First-principles data

Crystal; Space group; Functional; Unit cell volume (hexagonal axes, Z = 3) [Å³]; Volume per atom [Å³]
IrV2C; R-3m, No. 166; r2SCAN+SOC; 137.0; 11.41